{"formula": "La3RhGa", "sg": "#12", "xc": "r²SCAN", "elastic stiffness C44 [GPa]": 20.2, "elastic stiffness C55 [GPa]": 15.6, "elastic stiffness C66 [GPa]": 11.2, "elastic stiffness C15 [GPa]": 4.9, "elastic stiffness C25 [GPa]": -5.0, "elastic stiffness C35 [GPa]": -0.1}
{"formula": "SrCu(CO3)2", "sg": "#2", "xc": "r²SCAN", "elastic stiffness C45 [GPa]": 2.9, "elastic stiffness C46 [GPa]": 2.8, "elastic stiffness C56 [GPa]": 24.5}
{"formula": "Zr5Zn4", "sg": "#193", "xc": "r²SCAN", "elastic stiffness C11 [GPa]": 173, "elastic stiffness C12 [GPa]": 88.3, "elastic stiffness C13 [GPa]": 65.1, "elastic stiffness C33 [GPa]": 147, "elastic stiffness C44 [GPa]": 54.2}
{"formula": "C11H12F2O4", "sg": "#5", "xc": "r2SCAN+rVV10", "elastic stiffness C46 [GPa]": 0.8}
{"formula": "kesterite Ag2ZnSnTe4", "xc": "r2SCAN+rVV10 and r2SCAN", "elastic stiffness C11 [GPa]": 59.7, "elastic stiffness C12 [GPa]": 40.4, "elastic stiffness C13 [GPa]": 40.7, "elastic stiffness C33 [GPa]": 57.6, "elastic stiffness C44 [GPa]": 21.0, "elastic stiffness C66 [GPa]": 21.7}
{"formula": "MgSn", "sg": "#166", "xc": "r²SCAN", "elastic stiffness C11 [GPa]": 66.7, "elastic stiffness C12 [GPa]": 36.5, "elastic stiffness C13 [GPa]": 34.7, "elastic stiffness C33 [GPa]": 109, "elastic stiffness C44 [GPa]": 34.0, "elastic stiffness C14 [GPa]": -5.0}
{"formula": "CaGeO3", "sg": "C2/c", "xc": "r²SCAN", "elastic stiffness C11 [GPa]": 167, "elastic stiffness C12 [GPa]": 77.3, "elastic stiffness C13 [GPa]": 63.7, "elastic stiffness C22 [GPa]": 108, "elastic stiffness C23 [GPa]": 62.0, "elastic stiffness C33 [GPa]": 198}
{"formula": "C6H3FeN2O5", "sg": "#15", "xc": "r2SCAN+rVV10", "elastic stiffness C46 [GPa]": 8.2}